We ran r2SCAN and r2SCAN+rVV10 on BiInTe (Pnma) and found that its electronic dielectric constant is 14.5, its ionic dielectric constant is 3.83, its optical index n is 3.80, its birefringence δ is 0.652, its sub-bandgap reflectance is 0.341 and its electronic polarizability αe is 20.2 Å³ per formula unit.
We ran r2SCAN meta-GGA on Au6MgSc5 (Immm) and found that its formation energy from the elements is -0.83 eV atom⁻¹.
We ran r2SCAN+U on BaCu2O4 (Cmmm) (temperature: 300) and found that its largest eigenvalue of κ_lat (r2SCAN+U, phonon BTE, T = 300 K) is 23.27 W/m-K, its average κL at 300 K without isotope scattering (r2SCAN+U, phonon BTE) is 10.22 W/m-K, its four-phonon contribution to the total scattering rate of heat-carrying phonons at 300 K (BTE, r2SCAN+U) is 10.6 %, its Λ50 (r2SCAN+U phonon BTE, 300 K) is 12.3 nm, its BTE-calculated LTC along the a axis at 300 K using r2SCAN+U is 3.91 W/m-K and its κ_lat,b (300 K, BTE, r²SCAN+U) is 23.27 W/m-K.
When NpTlO4 (P2_1/c) (temperature: 300) is calculated with Boltzmann equation in PET-OMat, on a structure that the potential relaxed and DFT didn't, the proportion of lattice thermal conductivity due to interband phonon tunnelling at 300 K (Boltzmann transport, machine-learned interatomic potential) is 36.50 %, the four-phonon scattering fraction for heat-carrying phonons at 300 K (BTE, MLIP) is 17.7 %, the thermal-conductivity-weighted median phonon mean free path at 300 K from the BTE with a machine-learning interatomic potential is 1.2 nm, the a-axis lattice thermal conductivity at 300 K (BTE, machine-learned potential) is 0.21 W/m-K, the κL along b at 300 K (BTE, MLIP) is 1.11 W/m-K and the c-axis lattice thermal conductivity at 300 K from the Boltzmann transport equation with a machine-learned potential is 1.08 W/m-K.
When C8H8Cl2Pt (P2_1/c) is calculated with r2SCAN+rVV10, the 5d orbital population per Pt atom (occupied states) is 8.3, the platinum 5d band centre (filled states only, valence band top at zero) is -2.68 eV, the 2p orbital population per C atom (occupied states) is 3.1, the 1s orbital population per H atom (occupied states) is 0.7, the hydrogen 1s band centre (filled states only, valence band top at zero) is -5.77 eV and the 3p orbital population per Cl atom (occupied states) is 5.5.
When AlYSe3 (Pm) is calculated with r2SCAN+rVV10, the stiffness coefficient c44 is 20.0 GPa, the stiffness coefficient c55 is 12.9 GPa, the stiffness coefficient c66 is 13.0 GPa, the stiffness coefficient c15 is -0.1 GPa, the stiffness coefficient c25 is 0.3 GPa and the stiffness coefficient c35 is -0.8 GPa.
When Au3AgTi (Cm) (start: r²SCAN) is calculated with G0W0@r2SCAN, the hot-electron lifetime at 2 eV (G0W0) is 1.7 fs, the G0W0 electron inelastic mean free path at 2 eV is 1.2 nm, the hot-hole lifetime at 2 eV (G0W0) is 9.0 fs, the inelastic mean free path (IMFP) of 2 eV holes from G₀W₀ is 4.8 nm and the G0W0 electron inelastic mean free path at 5 eV is 1.0 nm.
We ran AMSET without the carriers' screening of phonons (r2SCAN's bands fitted to HSE06's, with spin-orbit coupling) on InMg2PN4 (Pmn2_1) and found that its μh (AMSET, 900 K) is 1 cm²/(V s), its AMSET power factor S²σ at optimal hole doping at 900 K is 3.8 μW/(cm K²), its Seebeck coefficient calculated with AMSET at 900 K and a hole concentration of 10¹⁹ cm⁻³ is 558 μV K⁻¹, its maximum p-type thermoelectric figure of merit at 900 K (assumed κL) is 0.30, its hole drift mobility along the second-best axis at T = 900 K from AMSET is 1 cm²/(V s) and its 1/τ_POP (holes, pure crystal, 900 K) is 474.6 per ps.